First-principles data

When trigonal MgZnO2 [P3m1, trigonal] is calculated with MACE-MPA-0 (machine-learned potential), the conventional cell volume is 49.04 Å³ and the number of formula units Z is 1.
We ran PBEsol on tetragonal Cu3AgIn5 [I-4m2, tetragonal] and found that its conventional cell volume (18 atoms) is 356.0 Å³.
When trigonal HfZrInN [P-3m1, trigonal] is calculated with rev-vdW-DF2, the conventional cell volume (8 atoms) is 135.9 Å³ and the volume per atom is 16.99 Å³.
We ran TPSS on orthorhombic CdPbSTe [Pmm2, orthorhombic] and found that its conventional cell volume is 122.1 Å³ and its number of formula units Z is 1.
When orthorhombic Nb2WVSe8 [Cmmm, orthorhombic] is calculated with r2SCAN, the conventional cell volume (Z = 2) is 545.6 Å³.
When tetragonal BaSrTi2O6 [P4/mmm, tetragonal] is calculated with PBE, the conventional cell volume (10 atoms) is 126.2 Å³.
When monoclinic K2SrMg2S4 [C2/m, monoclinic] is calculated with MACE-MPA-0 (machine-learned potential), the conventional cell volume (18 atoms) is 504.1 Å³.
We ran MS2 on monoclinic CaDyTiNbO4N2 [P2_1, monoclinic] and found that its conventional cell volume (20 atoms) is 235.4 Å³.